| formula | space group | functional | result |
|---|---|---|---|
| PdNiO₂ | R3̄m | DFT-HSE06 | unit cell volume (hexagonal axes, 12 atoms) 126.3 Å³ |
| CeRh₂B₂C | I4/mmm | DFT-r2SCAN | unit cell volume 149.7 Å³; number of atoms in the cell 12; volume per atom 12.48 Å³ |
| trirutile Cr₂TeO₆ | - | r²SCAN+U+rVV10 | unit cell volume 186.5 Å³; number of atoms in the cell 18 |
| Pb₂O₃ | P2₁/c | DFT-PBE | unit cell volume 325.9 Å³; number of formula units Z 4 |
| ReIr₃ | P6₃/mmc | OFR2 | volume of the unit cell (Z = 2) 113.4 Å³ |
| ordered SnS₀.₅Se₁.₅ | Pm | rev-vdW-DF2 | unit-cell volume (6 atoms) 155.9 Å³ |
| BeGeW₂Te₆ | Cmmm | r²SCAN+rVV10 | unit-cell volume 530.4 Å³; number of atoms in the cell 20 |
| Ti₂Ni₂GeSi | R3m | DFT-r2SCAN | cell volume (hexagonal axes) 260.6 Å³; number of formula units Z 3; volume per atom 14.48 Å³ |
| Co₉Ni₂Si₂₆ | P3̄m1 | DFT-r2SCAN | conventional cell volume 489.1 Å³; number of formula units Z 1 |
| ScWPt₂ | Amm2 | DFT-PBEsol | unit-cell volume (Z = 2) 129.6 Å³; volume per atom 16.20 Å³ |
| TiIrGeSi | Cmmm | optPBE-vdW | unit-cell volume 239.3 Å³; number of atoms in the cell 16 |
| Lu₃AlO₆ | Cmc2₁ | DFT-PBEsol | unit-cell volume 489.1 Å³; number of atoms in the cell 40 |